First-principles data

Crystal; Symmetry; Case; Theory; Result; measured
otavite (cadmium carbonate); R3̄c, no. 167; -; r²SCAN; "C33 107 GPa; C44 36.1 GPa; C66 46.2 GPa"; -
zinc aluminate spinel; Fd3̄m, no. 227; -; vdW-DF3-opt2; "C33 288 GPa; C44 141 GPa; C66 141 GPa"; C44 139 GPa (spinel, single crystal, 298 K, Brillouin scattering)
NH4Cl; P-43m; -; LAK; "C33 51.1 GPa; C44 14.2 GPa; C66 14.2 GPa"; -
Co₂PtAl₅; I4/mmm, no. 139; -; PBEsol; "C33 163.8 GPa; C44 78.52 GPa; VRH Poisson's ratio 0.334; isotropic aggregate VP 5.770 km s⁻¹; polycrystalline transverse sound velocity 2.878 km s⁻¹; Debye temperature derived from elastic moduli 408.2 K"; -
scheelite-type CaMoO4; I41/a; -; HSE06; "C33 120 GPa; C44 33.8 GPa; C66 42.1 GPa"; C33 128.2 GPa (tetragonal, single crystal, 298 K), C44 36.9 GPa (single crystal, 293 K), C66 45.1 GPa (single crystal)
RhNb₂Si₂; P4/mbm, no. 127; -; PBEsol; "C33 256.9 GPa; C44 138.4 GPa; VRH Poisson's ratio 0.296; isotropic aggregate VP 6.771 km s⁻¹; polycrystalline transverse sound velocity 3.644 km s⁻¹; Debye temperature derived from elastic moduli 494.2 K"; -
ZnWO4; P2/c; -; LAK; "C33 300 GPa; C44 65.2 GPa; C66 22.3 GPa"; -
CoZr₂As₂; P6₃/mmc, no. 194; -; PBEsol; "C33 161.8 GPa; C44 103.4 GPa; maximum site-projected spin moment 0.489 μB; VRH Poisson's ratio 0.294; isotropic aggregate VP 5.667 km s⁻¹; polycrystalline transverse sound velocity 3.059 km s⁻¹"; -
NbTi₄HfN₆; P4/mmm, no. 123; -; PBEsol; "C33 642.1 GPa; C44 144.8 GPa; VRH Poisson's ratio 0.239; isotropic aggregate VP 8.450 km s⁻¹; polycrystalline transverse sound velocity 4.950 km s⁻¹; Debye temperature derived from elastic moduli 760.1 K"; -
BaTiSi3O9; P-6c2; -; r2SCAN+D4; "C33 225 GPa; C44 59.4 GPa; C66 64.0 GPa"; -
AlSc₂RhS₆; R3̄, no. 148; -; PBEsol; "C33 118.0 GPa; C44 45.33 GPa; largest normal-mode wavenumber at the simulation cell's Brillouin-zone center 358.7 cm-1; ΔH_mix relative to RhAl₃S₆ (R3̄) and RhSc₃S₆ (R3̄) 33.83 meV atom⁻¹; VRH Poisson's ratio 0.278; isotropic aggregate VP 5.914 km s⁻¹"; -
Bi₂Ge₃O₉; P6₃/m, no. 176; -; r2SCAN+D3; "C33 84.5 GPa; C44 31.3 GPa; C66 48.3 GPa"; -
Pd₃ScCd₂; P4/mmm, no. 123; on the lattice of Mg2ScPd3; r²SCAN; "C33 152.3 GPa; C44 69.21 GPa; VRH Poisson's ratio 0.421; isotropic aggregate VP 4.353 km s⁻¹; polycrystalline transverse sound velocity 1.609 km s⁻¹; Debye temperature derived from elastic moduli 213.6 K"; -